Simulation summary

crystal, space group, method, energy above hull [meV/atom], cohesive energy [eV/atom], states at Fermi level [per eV per atom], unenhanced Sommerfeld coefficient [mJ/(mol K²)], density [g/cm³]
Al₂MgSc₆, "P4₂/mnm, No. 136", r²SCAN, 86, 3.85, 0.81, 17.28, 2.92